Simulation summary

[LDA] In2HfC [P63/mmc]: volume of the unit cell = 139.7 Å³, number of atoms in the cell = 8
[SevenNet-l3i5 (machine-learned potential)] CsTlRuH6 [F-43m]: volume of the unit cell (Z = 4) = 623.3 Å³, volume per atom = 17.31 Å³
[PET-MAD-S 1.6 (machine-learned potential)] Li2CaAg2As2 [R-3m]: volume of the unit cell (hexagonal axes, 21 atoms) = 394.7 Å³
[HSE06] CdNi2Sc [Fm-3m, #225]: volume of the unit cell = 241.9 Å³, number of formula units Z = 4, volume per atom = 15.12 Å³
[rigid-ion Morse (force field)] Ti2SrBaO6 [Cm, #8] (remark: doubtful): volume of the unit cell (20 atoms) = 248.9 Å³
[SevenNet-0 (machine-learned potential)] hexagonal-diamond Ge: volume of the unit cell = 95.25 Å³, number of atoms in the cell = 4
[r2SCAN+SOC] FeB-type HfSi: volume of the unit cell (Z = 4) = 135.1 Å³
[r²SCAN] Rb2Ti2O5 [R32]: volume of the unit cell (hexagonal axes) = 583.7 Å³, number of atoms in the cell = 27
[r²SCAN] L12 Zn3Ti: volume of the unit cell (4 atoms) = 58.32 Å³
[HSE06] Al5P3Sb2 [R3m, #160]: volume of the unit cell (hexagonal axes) = 713.9 Å³, number of formula units Z = 3
[PBE] MoAs [I41md]: volume of the unit cell = 133.2 Å³, number of atoms in the cell = 8
[CHGNet 0.3.0+D3(BJ) (machine-learned potential)] SbAlCl6 [C2/m, #12]: volume of the unit cell (Z = 4) = 885.8 Å³
[PET-MAD-S 1.6+D3(BJ) (machine-learned potential)] HgSO4 [Pmn21, #31]: volume of the unit cell = 151.1 Å³, number of formula units Z = 2
[r2SCAN+D4] CaRbSbI6 [P312, #149]: volume of the unit cell (9 atoms) = 423.8 Å³
[PET-OMat-S (machine-learned potential)] L12 Pd3Au: volume of the unit cell (Z = 1) = 63.70 Å³
[LAK] CdPt2Ru [P4/mmm, #123]: volume of the unit cell = 66.05 Å³, number of atoms in the cell = 4
[Stillinger-Weber (force field)] ZnCd3Se4 [Pm, #6]: volume of the unit cell (8 atoms) = 211.0 Å³, volume per atom = 26.38 Å³
[LDA] GeSb [Fm-3m, #225]: volume of the unit cell = 185.2 Å³, number of formula units Z = 4
[SevenNet-0 (machine-learned potential)] B27 TiSi: volume of the unit cell (8 atoms) = 119.6 Å³
[PBEsol] Al5CuCo4 [P4/mmm, #123]: volume of the unit cell (Z = 1) = 115.6 Å³
[PET-MAD-S 1.6 (machine-learned potential)] Ga2AlN3 [P3m1]: volume of the unit cell = 66.38 Å³, number of atoms in the cell = 6, volume per atom = 11.06 Å³
[r²SCAN] Heusler AlMnPd2 [Fm-3m, #225]: volume of the unit cell = 232.6 Å³, number of formula units Z = 4
[PBE] AgCu2La2 [I4/mmm, #139]: volume of the unit cell (10 atoms) = 237.1 Å³
[optB86b-vdW] cubic perovskite NbSrO3 [Pm-3m, #221]: volume of the unit cell = 67.32 Å³, number of atoms in the cell = 5